DFT results

formula; symmetry; system; functional; remark; result
Pt8WV2; #12; -; r²SCAN; -; "elastic constant C11 423 GPa; elastic constant C12 204 GPa; elastic constant C13 145 GPa; elastic constant C22 376 GPa; elastic constant C23 206 GPa; elastic constant C33 437 GPa"
K4FrBr5; #71; +3.6% [010] uniaxial strain; r²SCAN; -; "lowest optical phonon frequency at Γ (imaginary shown as negative) 23.78 cm^-1; direction-averaged optical dielectric constant 2.432; mean long-wavelength refractive index 1.559"
BaSi2O5; #15; O self-interstitial; r²SCAN with HSE06 band edges; -; "ZPL (e⁻ capture at q = -1) 3.30 eV; Franck–Condon shift for electron capture at charge -1 2.61 eV"
P4_2/mmc PtS (101) with a P6_3/mmc Ta2AlC (0001) overlayer; -; -; r²SCAN+rVV10; this method failed a lab check: work of separation; work per unit area to separate the interface into two free surfaces 3.57 J/m2